Computed values

Mo3PtCuN (space group P213) | r2SCAN | interband ε_2 at 3 eV 22 | interband ε_2 at 5 eV 11
Ba2AgGe3 (space group Fmmm) | r2SCAN | interband ε_2 at 0.5 eV 9.4 | interband ε_2 at 0.75 eV 23 | interband ε_2 at 1 eV 22 | interband ε_2 at 1.25 eV 14 | interband ε_2 at 1.5 eV 13 | interband ε_2 at 2 eV 15
In4Bi3 (space group R-3) | r²SCAN+rVV10 | interband ε_2 at 3 eV 13 | interband ε_2 at 5 eV 3.1
LiCa2Pt4Si3 (space group P-4m2) | r2SCAN | interband ε_2 at 0.5 eV 61 | interband ε_2 at 0.75 eV 45 | interband ε_2 at 1 eV 33 | interband ε_2 at 1.25 eV 26 | interband ε_2 at 1.5 eV 25 | interband ε_2 at 2 eV 11
DyIr2Si2 (space group P4/nmm) | r2SCAN | interband ε_2 at 3 eV 10 | interband ε_2 at 5 eV 8.8
ZrAl8C7 (space group R-3m) | r2SCAN | interband ε_2 at 3 eV 4.1 | interband ε_2 at 5 eV 9.2
Ca3MgAu4 (space group P4/mmm) | r2SCAN | interband ε_2 at 0.5 eV 52 | interband ε_2 at 0.75 eV 20 | interband ε_2 at 1 eV 12 | interband ε_2 at 1.25 eV 12 | interband ε_2 at 1.5 eV 7.0 | interband ε_2 at 2 eV 10
MnPdAuZn (space group I-4m2) | r2SCAN | interband ε_2 at 0.5 eV 45 | interband ε_2 at 0.75 eV 30 | interband ε_2 at 1 eV 30 | interband ε_2 at 1.25 eV 22 | interband ε_2 at 1.5 eV 17 | interband ε_2 at 2 eV 13